When SrTe3O8 [P42/m, #84] is calculated with r²SCAN, the second-order elastic constant C11 is 133 GPa, the second-order elastic constant C12 is 79.2 GPa, the second-order elastic constant C13 is 37.0 GPa, the second-order elastic constant C33 is 341 GPa, the second-order elastic constant C44 is 6.8 GPa and the second-order elastic constant C66 is 65.0 GPa.